Calculated properties

r²SCAN run on Cm6HfO12 (R-3) finished: formation energy from the elements = -3.44 eV/atom
r²SCAN run on MgAg2Zn3 (Fmmm) finished: energy width ΔE of the hyperbolic window = 0.00 eV, absorptive part ε2 of the interband dielectric function averaged from 800 to 2500 nm = 34
r²SCAN run on LaSc5O9 (Cm), -2.4% uniaxial strain along [010] finished: wavenumber of the lowest-lying optical phonon at the Brillouin zone centre (negative if imaginary) = 99.01 cm^-1, ⟨ε∞⟩ = 4.626, n_avg (long-wavelength limit, mean over directions) = 2.151
r²SCAN run on Au10In3 (P6_3/m) finished: 5d-projected local density of states at the Fermi level per eV per gold atom = 0.091, 5s-projected local density of states at the Fermi level per eV per indium atom = 0.14, 5p-projected local density of states at the Fermi level per eV per indium atom = 0.38
rev-vdW-DF2 run on WMo3Se8 (P-6m2), -3% biaxial strain in the (0001) plane, other dimensions held finished: average electron effective mass = 0.44 m_0
r2SCAN+SOC run on Co5Ni (Amm2) finished: anisotropy constant K = 0.73 MJ/m³, MAE = 0.049 meV per magnetic atom, magnetic hardness parameter √(K/(μ₀M_s²)) = 0.55, theoretical maximum energy product = 607 kJ/m³, magnetization due to electron spin = 1.75 T
HSE run on ScSb3Te6 (R-3m), Sb vacancy (remark: further charges may be stable) finished: (3+/+) transition level above the valence band = 0.04 eV, (3+/+) transition level below the conduction band = 0.98 eV, (+/3-) transition level above the valence band = 0.46 eV, (+/3-) transition level below the conduction band = 0.56 eV
r²SCAN run on MgNpS3 (P2_1/m) finished: size of the spin moment per neptunium atom with spin-orbit interaction included = 2.78 Bohr magnetons
r2SCAN+rVV10 run on Tl2HfI5Cl (I4mm) finished: principal EFG component Vzz at the Cl site = 3.95 ×10²¹ V/m², ηQ(Cl) = 0.00, unsigned quadrupole coupling constant (QCC) of Cl = 7.80 MHz, frequency of the uppermost Cl NQR line = 3.90 MHz
HSE run on diaspore (aluminum oxide hydroxide) finished: calculated band gap = 7.63 eV
r2SCAN+rVV10 shifted to the HSE06 gap run on Zr2Se3S3 (Pm) finished: long-wavelength refractive index = 2.90, electronic dielectric constant = 8.40, real refractive index (589 nm) = 3.22, Δn (long-wavelength limit) = 0.315, 589 nm birefringence = 0.463, E_onset (direct absorption, α = 1/μm) = 1.77 eV
vdW-DF3-opt1 run on ordered MgAs0.5P3.5 (P1), [001] axis strained uniaxially by -1% finished: calculated direct band gap = 0.578 eV
r²SCAN run on Sr4Ir3C5 (C2/m) finished: unscreened free-carrier plasma energy ħω_p = 2.28 eV, lowest bare plasma energy over all polarisations = 0.33 eV, lowest plasmon excitation energy = 1.51 eV, transparency window width above the plasmon energy = 0.00 eV, αs (opaque sample) = 61 %, visible transmittance T_vis at a film thickness of 10 nm = 49 %
r²SCAN run on non-crystalline Ta4Ni (remark: a learned potential made the glass; some cells are partly ordered; this method failed its lab check) finished: combined electronic and vibrational thermal conductivity at 600 K = 10.4 W m⁻¹ K⁻¹
r²SCAN run on Cu2ZnSiTe4 (Pc) finished: volume = 26.6 Å³/atom
r2SCAN+rVV10 run on C3S8 (P-1) finished: E_hull = 226 meV atom⁻¹, cohesive energy (E_coh) = 4.11 eV/atom, calculated density = 2.17 g/cm^3
r2SCAN+rVV10 run on Si18.5La13.1Al4.7O63.7 glass (remark: a learned potential made the glass; this method failed its lab check; its conductivities tend to be low) finished: thermal conductivity at 300 K from Allen-Feldman theory = 0.660 W m⁻¹ K⁻¹, thermal diffusivity coefficient at 300 K = 0.333 mm²/s
r2SCAN+U and HSE06 run on NbVF6 (P-1) finished: frequency of the strongest IR mode = 531 cm^-1, highest infrared intensity among the vibrational modes = 923 km/mol, total IR intensity = 2945 km/mol, highest polar longitudinal optical phonon frequency = 652 cm^-1
GGA-PBEsol run on Y3RhGa3Sn2 (10-10) surface (P-62m), 18.6 Å thin film finished: average DOS within approximately ±0.2 eV of the Fermi level = 0.392 states/eV per atom
r²SCAN run on Ca4UN4 (C2/m) finished: minimum U–N interatomic distance = 2.27 Å, minimum Ca–N interatomic distance = 2.40 Å
HSE06+SOC run on bismuth(III) telluride (C2/m), mobile electrons finished: S (300 K, doping 1e+18 cm⁻³) = -240 uV/K, S (300 K, doping 1e+19 cm⁻³) = -182 uV/K, S (300 K, doping 1e+20 cm⁻³) = -57 uV/K, S (300 K, doping 1e+21 cm⁻³) = -13 uV/K
r²SCAN run on MgPd9In2 (P4/mmm) finished: avg. Bader charge (Mg) = 1.62 e, avg. Bader charge (Pd) = -0.37 e, avg. Bader charge (In) = 0.85 e
r2SCAN+rVV10 run on Nb3Te2 (I4/mmm) finished: interlayer sliding barrier = 3.77 meV/Å^2, sliding barrier ΔE_slide (larger value if there are two inequivalent gaps) = 3.77 meV/Å^2
HSE run on C7H7BrN2O (P2_1) finished: calculated band gap = 4.59 eV
HSE run on diyttrium carbide (11-20) surface (P-3m1), 5.3 Å thin film finished: average DOS within approximately ±0.2 eV of the Fermi level = 0.542 states/eV per atom
GGA-PBEsol run on calcium ferrite-type strontium indate finished: wavenumber of the lowest-lying optical phonon at the Brillouin zone centre (negative if imaginary) = 68.95 cm^-1
HSE06+SOC run on ordered GeSe0.25S0.75 (P-1) finished: σ/τ at zero doping and T = 900 K = 0.00078 ×10¹⁸ per Ω m s
r2SCAN, against HSE06's band edges run on Al17O21N3 (P1), substitutional As impurity at the O site (As_O) finished: defect PL peak position = 2.66 eV, classical energy barrier to non-radiative capture at the defect = 1.49 eV
r2SCAN+rVV10 run on lanthanum tungsten nitride (11-20) surface (R3c) finished: surface energy σ = 1.71 J/m²
r2SCAN+rVV10 run on K3GaTe3 (P21/c), (011) surface, ending in Te over K and Ga finished: calculated E_gap at the surface = 1.84 eV
r²SCAN run on Ru2Ga (I4/mmm) finished: CIELAB lightness L* = 81, a* (CIELAB colour) = 1, b* (CIELAB color) = -4, C*ab = 4
HSE run on Hf2In5, (100) film, about 10 Å thick, with Tl for the outermost In finished: E_vac − EF = 3.79 eV